Computed values

r2SCAN meta-GGA predicts that YCr [P4/nmm, #129] has an average volume per atom of 24.3 Å3/atom.
r2SCAN meta-GGA gives Pd<sub>7</sub>SnSi<sub>2</sub> [I4/mmm, #139] an average volume per atom of 15.6 Å3/atom.
r2SCAN meta-GGA predicts that brownmillerite Sr<sub>2</sub>ScGaO<sub>5</sub> has an average volume per atom of 14.2 Å3/atom.
r2SCAN meta-GGA predicts that Zr<sub>4</sub>SbN<sub>2</sub>S [P-6m2, #187] has an average volume per atom of 16.2 Å3/atom.
r²SCAN+rVV10 predicts that C<sub>26</sub>H<sub>32</sub>N<sub>4</sub>NiO<sub>4</sub>P<sub>2</sub>S<sub>4</sub> [P-1, #2] has an average volume per atom of 10.4 Å3/atom.
r²SCAN+rVV10 predicts that C<sub>26</sub>H<sub>18</sub>Br<sub>4</sub>CuN<sub>4</sub>O<sub>2</sub> [P-1, #2] has an average volume per atom of 11.3 Å3/atom.
r²SCAN+rVV10 predicts that PtGa<sub>2</sub>SiS<sub>6</sub> [P-4, #81] has an average volume per atom of 21.3 Å3/atom.
GFN1-xTB (tight binding) predicts that In<sub>3</sub>Al<sub>2</sub>As<sub>5</sub> [R3m, #160] (+4.5% [0001] uniaxial strain) has an average volume per atom of 25.3 Å3/atom.